{"formula": "CH3Cl3Sn", "sg": "Pnma, no. 62", "xc": "r2SCAN+D3(BJ)", "cell volume (32 atoms) [Å³]": 623.2}